| Crystal | Symmetry | System | Functional | Result |
|---|---|---|---|---|
| FeSnO2F2 | Pmn21 | - | r2SCAN+U | net magnetic moment μ 0.0 Bohr magnetons per atom |
| tetragonal AlLa2O6Sc | P4/mmm | on the lattice of Y2ScAlO6 | GGA-PBE | mean nearest-neighbour distance 2.052 angstrom; ⟨d⟩ from the La site to its 12 NNs 2.741 angstrom |
| LaMn2AcO6 | R32 | double counting: following, kelvin: 600 | PBEsol+DMFT at 600 K | magnetic-ion PDOS normalized to the total DOS at the poorer DMFT gap edge (0 when the gap is absent or determined by a wide band) 0.0 %; mean persistent Mn moment (DMFT) 3.9 Bohr magnetons |
| triclinic C2Cl2N2S2Zr | P-1 | - | r2SCAN+D4 | net magnetic moment μ 0.0 Bohr magnetons per atom |
| orthorhombic lithium sulfide (Li2S) | Pnma | - | HSE | theoretical minimum direct band gap 5.18 eV |
| orthorhombic Ac2KSbTe5 | Pmm2 | - | r2SCAN+rVV10 | ρ 6.55 g cm⁻³; energy above the convex hull of competing phases 75 meV atom⁻¹; cohesive energy of the solid 3.95 eV per atom; total DOS at the Fermi energy 0.20 per eV per atom |
| rhombohedral tristrontium tungstate (Sr3WO6) | R-3 | - | r²SCAN | high-frequency dielectric constant ε_∞ 3.91; lowest optical phonon frequency at Γ 85 cm^-1; maximum zone-center phonon frequency with LO-TO splitting 809 cm^-1; mean infrared-active phonon frequency 107 cm^-1 |
| tetragonal Al2AsBi | I-42d | - | HSE | theoretical electronic band gap 1.4 eV |
| ScMoO3 | R3c | - | r²SCAN | volume per atom 12 Å^3/atom |
| cubic potassium sulfide (K2S) | Fm-3m | +3% uniaxial strain along [111], other dimensions held | GGA-PBE | theoretical E_g (direct) 2.365 eV |
| rhombohedral AgO6SbV2 | R3 | - | GGA-PBE | theoretical electronic band gap 0.0 eV |
| AuCu | P4/mmm | on the lattice of NiCu | GGA-PBEsol | N(E) within ~0.2 eV of E_F 0.199 states/eV per atom; average electron speed at the Fermi level 12.89 10⁵ m/s; Drude ħω_p (rms average over x, y and z) 9.101 eV; intraband plasma frequency ω_p (E ∥ ab) 8.654 eV; ω_p ∥ c 9.936 eV; direction-averaged ρλ 7.830 10⁻¹⁶ Ω m² |
| orthorhombic B4CLiN3 | Cmcm | - | r²SCAN | theoretical minimum direct band gap 3.21 eV |
| tetragonal CsNaS | P4/nmm | - | r2SCAN+rVV10 | E_form -1.3 eV per atom |
| orthorhombic Ag2CuF4 | Cmce | - | r²SCAN | largest atomic magnetic moment 0.73 Bohr magnetons; spontaneous magnetization 0.00 T; lowest energy among non-FM spin configurations, referenced to FM -67 meV per magnetic atom |
| cubic BAs | F-43m | +3% uniaxial strain along [111] | GFN1-xTB (tight binding) | m_h* (harmonic average over directions) 0.213 m₀; strain-induced change in total energy 12.12 meV atom⁻¹; σ (uniaxial, tension positive) 9.681 GPa |